First-principles data

PdPt8Al2 (C2/m, #12) | r2SCAN | unscreened intraband plasma energy 3.70 eV | minimum unscreened plasma energy over polarizations 3.27 eV | localised surface plasmon Q factor (−ε_1/ε_2) for 633 nm light 0.59 | fraction of incident sunlight absorbed by an opaque specimen 30 % | daylight transmission at 10 nm thickness 21 % | spectral width of the hyperbolic regime 0.00 eV
YPd8Zn2 (C2/m, #12) | r2SCAN | unscreened intraband plasma energy 3.53 eV | minimum unscreened plasma energy over polarizations 3.11 eV | localised surface plasmon Q factor (−ε_1/ε_2) for 633 nm light 0.17 | fraction of incident sunlight absorbed by an opaque specimen 39 % | daylight transmission at 10 nm thickness 22 % | spectral width of the hyperbolic regime 0.00 eV
Zr5Sn3Te (P6_3/mcm, #193) | r2SCAN | unscreened intraband plasma energy 2.26 eV | minimum unscreened plasma energy over polarizations 1.93 eV | position of the lowest plasmon resonance 16.48 eV | fraction of incident sunlight absorbed by an opaque specimen 47 % | daylight transmission at 10 nm thickness 31 % | spectral width of the hyperbolic regime 0.00 eV
Sn4Bi (P2_1/c, #14) | r²SCAN+rVV10 | unscreened intraband plasma energy 6.61 eV | minimum unscreened plasma energy over polarizations 6.41 eV | position of the lowest plasmon resonance 13.73 eV | localised surface plasmon Q factor (−ε_1/ε_2) for 633 nm light 1.7 | fraction of incident sunlight absorbed by an opaque specimen 14 % | daylight transmission at 10 nm thickness 15 %
TiSnS2 (R-3m) | r2SCAN | unscreened intraband plasma energy 5.17 eV | minimum unscreened plasma energy over polarizations 3.56 eV | position of the lowest plasmon resonance 7.68 eV | localised surface plasmon Q factor (−ε_1/ε_2) for 633 nm light 0.47 | fraction of incident sunlight absorbed by an opaque specimen 43 %
NbNiB (Cmcm, #63) | r2SCAN | unscreened intraband plasma energy 3.41 eV | minimum unscreened plasma energy over polarizations 2.34 eV | position of the lowest plasmon resonance 20.45 eV | fraction of incident sunlight absorbed by an opaque specimen 42 % | daylight transmission at 10 nm thickness 18 % | spectral width of the hyperbolic regime 0.00 eV
Zr5Sn3 (P6_3/mcm, #193) | r2SCAN | unscreened intraband plasma energy 2.48 eV | minimum unscreened plasma energy over polarizations 2.10 eV | position of the lowest plasmon resonance 16.23 eV | fraction of incident sunlight absorbed by an opaque specimen 48 % | daylight transmission at 10 nm thickness 24 % | spectral width of the hyperbolic regime 0.00 eV
Y8GeTe4Se3 (R-3m, #166) | r²SCAN+rVV10 | unscreened intraband plasma energy 3.25 eV | minimum unscreened plasma energy over polarizations 2.48 eV | position of the lowest plasmon resonance 16.24 eV | fraction of incident sunlight absorbed by an opaque specimen 54 % | daylight transmission at 10 nm thickness 56 % | spectral width of the hyperbolic regime 0.50 eV
Sr2MgIn3Sn4 (P-4m2) | r2SCAN | unscreened intraband plasma energy 4.96 eV | minimum unscreened plasma energy over polarizations 1.59 eV | position of the lowest plasmon resonance 11.38 eV | fraction of incident sunlight absorbed by an opaque specimen 39 % | daylight transmission at 10 nm thickness 15 % | spectral width of the hyperbolic regime 0.31 eV
Ba2Au6ZnSn (C2/m, #12) | r2SCAN | unscreened intraband plasma energy 3.36 eV | minimum unscreened plasma energy over polarizations 2.41 eV | position of the lowest plasmon resonance 9.31 eV | localised surface plasmon Q factor (−ε_1/ε_2) for 633 nm light 0.47 | fraction of incident sunlight absorbed by an opaque specimen 37 % | daylight transmission at 10 nm thickness 31 %
CaGa8 (I4/mmm, #139) | r2SCAN | unscreened intraband plasma energy 6.54 eV | minimum unscreened plasma energy over polarizations 5.91 eV | position of the lowest plasmon resonance 13.28 eV | localised surface plasmon Q factor (−ε_1/ε_2) for 633 nm light 1.1 | fraction of incident sunlight absorbed by an opaque specimen 18 % | daylight transmission at 10 nm thickness 8 %
Y3Si5 (Fdd2) | r2SCAN | unscreened intraband plasma energy 2.55 eV | minimum unscreened plasma energy over polarizations 2.20 eV | position of the lowest plasmon resonance 16.01 eV | fraction of incident sunlight absorbed by an opaque specimen 46 % | daylight transmission at 10 nm thickness 21 % | spectral width of the hyperbolic regime 0.00 eV
CuAg4Au4 (I4/mmm) | r2SCAN | unscreened intraband plasma energy 8.00 eV | localised surface plasmon Q factor (−ε_1/ε_2) for 633 nm light 5.3 | fraction of incident sunlight absorbed by an opaque specimen 17 % | daylight transmission at 10 nm thickness 57 % | spectral width of the hyperbolic regime 0.00 eV | mean imaginary part of the interband dielectric function from 800 to 2500 nm 20
ordered Mg0.2Zn0.8Rh (P4/mmm, #123) | r2SCAN | unscreened intraband plasma energy 6.75 eV | minimum unscreened plasma energy over polarizations 6.03 eV | position of the lowest plasmon resonance 15.91 eV | localised surface plasmon Q factor (−ε_1/ε_2) for 633 nm light 0.17 | fraction of incident sunlight absorbed by an opaque specimen 34 % | daylight transmission at 10 nm thickness 34 %
SrPd2InSn (P4/nmm, #129) | r2SCAN | unscreened intraband plasma energy 5.04 eV | minimum unscreened plasma energy over polarizations 4.40 eV | position of the lowest plasmon resonance 11.08 eV | localised surface plasmon Q factor (−ε_1/ε_2) for 633 nm light 1.3 | fraction of incident sunlight absorbed by an opaque specimen 30 % | daylight transmission at 10 nm thickness 47 %
CuTe3 (R-3m, #166) | r²SCAN+rVV10 | unscreened intraband plasma energy 7.03 eV | minimum unscreened plasma energy over polarizations 6.19 eV | position of the lowest plasmon resonance 17.47 eV | localised surface plasmon Q factor (−ε_1/ε_2) for 633 nm light 2.4 | fraction of incident sunlight absorbed by an opaque specimen 14 % | daylight transmission at 10 nm thickness 21 %